r²SCAN run on (010)-oriented orthorhombic ZrCr2 surface [Cmcm], outermost layer Cr, subsurface 2 Zr finished: outer atoms move out from slab middle (Cr) = 0.09 Å
r²SCAN run on cubic Y3Ni6Al2 [Im-3m] finished: elastic constant (C11) = 165 GPa, elastic constant (C12) = 82.4 GPa, elastic constant (C44) = 70.2 GPa
r²SCAN run on La2Ni2InAl [Cm] finished: states at the Fermi level per eV per atom of its element (La 5d) = 0.61, states at the Fermi level per eV per atom of its element (La 4f) = 0.059, states at the Fermi level per eV per atom of its element (Ni 3d) = 0.33, states at the Fermi level per eV per atom of its element (In 5s) = 0.026, states at the Fermi level per eV per atom of its element (In 5p) = 0.24, states at the Fermi level per eV per atom of its element (Al 3p) = 0.25
r²SCAN run on TiFeSi [Amm2] finished: plasma frequency = 2.32 eV, rms Fermi velocity = 2.49 ×10⁵ m/s, resistivity times mean free path = 24.0 ×10⁻¹⁶ Ω m², lowest plasma frequency = 1.67 eV, highest plasma frequency = 3.15 eV, resistivity times mean free path along best axis = 13.7 ×10⁻¹⁶ Ω m²
r²SCAN run on rhombohedral K3(CO3)F [R-3c] finished: rms displacement along one axis at 0 K (K) = 0.062 Å, rms displacement along one axis at 0 K (C) = 0.060 Å, rms displacement along one axis at 0 K (O) = 0.075 Å, rms displacement along one axis at 0 K (F) = 0.068 Å
SCAN0 run on trigonal Sn2PtS3Se3 [P3m1], (0001) plane strained biaxially by +1.6% finished: theoretical band gap = 1.68 eV
r²SCAN run on orthorhombic Ag3In2Ga [Cmcm] finished: states at the Fermi level = 0.35 per eV per atom
r²SCAN run on tetragonal BaZn2In2 [I4/mmm] finished: bulk modulus = 47 GPa
G0W0 with the Bethe-Salpeter equation (from r²SCAN) run on tetragonal Mg2NF [I4_1/amd] (remark: estimated for the indirect exciton, with the direct one at 4.43 eV) finished: theoretical optical gap by G0W0 and the Bethe-Salpeter equation = 4.33 eV
r²SCAN+rVV10 run on rhombohedral RbSmO2(10-14) grown on c-BN(110) finished: work of separation = 1.52 J/m², shortest distance across = 1.48 Å, interface dipole = -4.24 eV
r²SCAN run on monoclinic EuYF5 [C2/c] finished: formation energy = -4.32 eV per atom
r²SCAN run on V2NiRh5 [I4/mmm] finished: plasma frequency = 4.79 eV, rms Fermi velocity = 4.46 ×10⁵ m/s, resistivity times mean free path = 10.4 ×10⁻¹⁶ Ω m², lowest plasma frequency = 4.53 eV, highest plasma frequency = 4.92 eV, resistivity times mean free path along best axis = 9.91 ×10⁻¹⁶ Ω m²
r²SCAN run on tetragonal Hf5Ru6Ga2 [I4/mmm] finished: formation energy = -0.77 eV per atom
HSE run on non-crystalline Al2SiO5, Cl_O, averaged over sites, EF = E_VBM, relative to Cl2 and O2 molecules (remark: this method failed its lab check; a learned potential made the glass; HSE06 spreads holes too much in silica; the carrier often lies away from the defect) finished: formation energy (charge 0) = 5.49 eV, formation energy (charge -1) = 9.56 eV
r²SCAN run on tetragonal V2ReRu [P4/mmm] finished: states at Fermi level with spin-orbit coupling = 0.86 per eV per atom
r²SCAN+rVV10 run on LaNi2Au3Sb4 [P21/m] finished: volume = 21.0 Å³ per atom
HSE06, as a correction to r²SCAN+rVV10 run on 3C-SiC [F-43m], (110) surface finished: surface ionisation energy by HSE06 = 6.57 eV, surface electron affinity by HSE06 = 4.35 eV [measured: SiC (cubic, F-43m): surface ionisation energy = 7 eV (photoemission threshold), surface electron affinity = 4 eV (300 K, electron photoemission)]
r²SCAN+rVV10 run on rhombohedral InIrSe3 [R-3] finished: electrons per atom (filled shells, In 5s) = 1.1, band centre from the valence band top (filled shells, In 5s) = -5.54 eV, electrons per atom (filled shells, In 5p) = 1.6, electrons per atom (filled shells, Ir 5d) = 7.7, band centre from the valence band top (filled shells, Ir 5d) = -2.40 eV, electrons per atom (filled shells, Se 4p) = 4.4
r²SCAN run on orthorhombic CaScNi2Al4 [Amm2], at the lattice parameters of YScNi2Al4 finished: electron-phonon coupling constant λ = 0.321, electrons' mean free path at 300 K = 7.104 nm
r²SCAN+D3(BJ) run on sulphotsumoite (Bi3Te2S), Cd_Bi (next to 3 Bi), 1 out of 18 (remark: doubtful: the moment doesn't fit the electron count, so bands are partly filled on this k-mesh) finished: theoretical gap between filled and empty levels = 0.000 eV
r²SCAN with HSE06 band edges run on monoclinic TiSnO4 [Cm], H_i (remark: further charges may be stable) finished: zero phonon line (hole capture at charge 0) = 3.17 eV, relaxation energy (hole capture at charge 0) = 0.77 eV, mean phonon energy (hole capture at charge 0) = 78 meV, lower bound on the Huang Rhys factor (hole capture at charge 0) = 9.8, classical barrier to nonradiative capture (hole capture at charge 0) = 1.88 eV, emission peak if radiative (hole capture at charge 0) = 2.41 eV
r²SCAN run on cubic ScIr2In [Fm-3m] finished: density of states within about 0.2 eV of the Fermi level = 0.179 states/eV per atom, mean Fermi velocity = 4.358 10⁵ m/s, elastic constant C44 = 115.8 GPa, Poisson's ratio (Hill average) = 0.331, longitudinal speed of sound in a polycrystal = 4.628 km/s, transverse speed of sound in a polycrystal = 2.328 km/s
r²SCAN run on orthorhombic Bi2Al4O9 [Pbam] finished: band edge's slope at 300 K (valence edge at a fixed lattice) = 0.30 meV/K, band edge's zero point shift (valence edge at a fixed lattice) = 244 meV, band edge's shift at 300 K (valence edge at a fixed lattice) = 294 meV
r²SCAN run on tetragonal Rh4Zn3Al [P4/mmm] (remark: metallic, and in good metals electrons carry most of the heat) finished: bulk over shear modulus = 2.10, longitudinal sound speed = 5.76 km/s, transverse sound speed = 3.10 km/s, mean sound speed = 3.47 km/s, Debye temperature = 436 K, minimum lattice thermal conductivity = 1.2 W/(m K)